Computed values

Boltzmann equation in r2SCAN+rVV10 run on La3CuCl3 in Pm-3m finished: mean fractional phonon linewidth at T = 300 K from r²SCAN Boltzmann transport calculations = 15.18 %
Boltzmann equation in r2SCAN run on tetragonal CdAg2SiSe4 in I-42m, No. 121 finished: mean fractional phonon linewidth at T = 300 K from r²SCAN Boltzmann transport calculations = 8.36 %